We ran DFT (r2SCAN) on SrMgIn3 in I-4m2 and found that its rms atomic displacement of strontium per Cartesian direction at 298 K is 0.125 Å, its rms atomic displacement of magnesium per Cartesian direction at 298 K is 0.126 Å and its rms atomic displacement of indium per Cartesian direction at 298 K is 0.116 Å.
When TaNbPd4 in Cmmm (+1% biaxial strain in the (001) plane) is calculated with DFT (r2SCAN), the theoretical band gap E_g is 0.00 eV.
When cobalt on the palladium site in LaPdAl11 in C2/m (1 in every 4 substituted) is calculated with hybrid DFT (HSE06), the density of states within about 0.4 eV of the Fermi energy is 0.371 states/eV per atom.
When Sc2GeTe in P63/mmc is calculated with DFT (r2SCAN), the Sc-site V_zz is -0.20 ×10²¹ V/m², the EFG asymmetry parameter η at the Sc site is 0.00, the magnitude of the Sc quadrupole coupling constant is 1.06 MHz, the max. NQR freq. (Sc) is 0.227 MHz, the Ge-site V_zz is 1.28 ×10²¹ V/m² and the EFG asymmetry parameter η at the Ge site is 0.00.
We ran DFT (r2SCAN) on Ti4Au2Zn5 in P2/m and found that its E_form is -0.26 eV atom⁻¹.
When ZrSnSe4 in Imm2 (at a temperature of 600 K) is calculated with r²SCAN+rVV10, the 50% quantile of the κ_L-weighted phonon frequency distribution is 35 cm⁻¹ and the 90% quantile of the κ_L-weighted phonon frequency distribution is 83 cm⁻¹.
We ran DFT (r2SCAN) on Y3CoAl3Si2 in P-62m and found that its Co–Al nearest-neighbor distance is 2.61 Å, its Al–Si nearest-neighbor distance is 2.71 Å and its Y–Co nearest-neighbor distance is 2.77 Å.
When CsHI in Immm is calculated with r²SCAN+rVV10, the convex hull distance ΔE_hull is 76 meV/atom, the cohesive energy (E_coh) is 2.65 eV atom⁻¹, the ρ_calc is 3.45 g cm⁻³ and the DFT+SOC formation energy is -1.118 eV atom⁻¹.
We ran DFT (r2SCAN) on TaV2Ga2 in P4/mbm and found that its Ta-site V_zz is -3.88 ×10²¹ V/m², its EFG asymmetry parameter η at the Ta site is 0.22, its magnitude of the Ta quadrupole coupling constant is 297 MHz, its max. NQR freq. (Ta) is 63.4 MHz, its V-site V_zz is 2.39 ×10²¹ V/m² and its EFG asymmetry parameter η at the V site is 0.72.
We ran the study of adsorption in HSE06+D4 (starting from r²SCAN's structures) on Nb2Au3 (0 0 1) in I4/mmm and found that its H adsorption energy (HSE06+D4) is -0.01 eV, its N adsorption energy (HSE06+D4) is 1.66 eV and its hydrogen adsorption energy minus nitrogen adsorption energy using HSE06 with the D4 dispersion correction is -1.68 eV.
When K2Ca(TeO3)2 in R-3m is calculated with DFT (r2SCAN), the hole eff. mass (ab plane) is 5.9 m0 and the c-axis hole mass m_h,c is 5.0 m0.
We ran DFT (r2SCAN) on Ca6Al2Bi in Immm and found that its electron population outside the atomic regions per formula unit is 0.31.